Simulation summary

SnCoCu2S4 (I-42m, #121) (at 600 K) was studied in r²SCAN, where its κ_lat equals 4.4 W m-1 K-1, its κ_lat without phonon-isotope scattering equals 4.4 W m-1 K-1, its lattice thermal conductivity of a polycrystal with 100 nm grains equals 2.5 W m-1 K-1, its lattice thermal diffusivity equals 2.1 mm²/s, its C_V equals 2.08 MJ/(m³ K) and its heat-capacity-weighted anharmonic linewidth (% of frequency) equals 4.3.
FeNd3O6 (Cmc2_1, #36) (at 600 K) was studied in r2SCAN+U, where its phonon thermal conductivity along the a axis equals 2.2 W m-1 K-1, its lattice thermal conductivity κ_l in the b direction equals 2.0 W m-1 K-1 and its lattice thermal conductivity along the c axis equals 2.9 W m-1 K-1.
InBiBa2S5 (Cmc2_1, #36) (at 300 K) was studied in r2SCAN+rVV10, where its κ_lat equals 1.7 W m-1 K-1, its κ_lat without phonon-isotope scattering equals 1.7 W m-1 K-1, its lattice thermal conductivity of a polycrystal with 100 nm grains equals 1.2 W m-1 K-1, its lattice thermal diffusivity equals 1.2 mm²/s, its C_V equals 1.44 MJ/(m³ K) and its heat-capacity-weighted anharmonic linewidth (% of frequency) equals 2.8.
Within r2SCAN+rVV10, SnZnSbP (I2_12_12_1, #24) (at 600 K) is found to have a κ_lat of 5.6 W m-1 K-1, a κ_lat without phonon-isotope scattering of 5.7 W m-1 K-1, a lattice thermal conductivity of a polycrystal with 100 nm grains of 3.1 W m-1 K-1, a lattice thermal diffusivity of 3.6 mm²/s, a C_V of 1.54 MJ/(m³ K) and a heat-capacity-weighted anharmonic linewidth (% of frequency) of 1.8.